## CuCrHfS₄ [No. 74]
r2SCAN results
B0: 92 GPa